(HF)3(NF3) (R-3) was studied in BSE on r2SCAN, where its linear dichroism at the N 1s absorption edge equals 16.366 Mb and its Bethe-Salpeter exciton binding energy Eb of the first N 1s absorption peak equals 9.5 eV.